Calculated properties

[PET-OMat-S (machine-learned potential)] AlGaCu₂Se₄ (Ama2): cell volume = 720.5 Å³, number of atoms in the cell = 32
[r2SCAN] MgCaGeO₄ (Pnma): unit cell volume = 358.1 Å³, number of atoms in the cell = 28, volume per atom = 12.79 Å³